Simulation summary

compound & symmetry & method & maximum zone-centre phonon frequency ω$_{max}$ of the modelled cell [1/cm] \\
\hline
Co$_2$LaTi$_2$ & Fmmm & PET-OMat-S (machine-learned potential) & 291.9 \\
gallium monoarsenide & C2/m & PET-OMAD-S (machine-learned potential) & 262.4 \\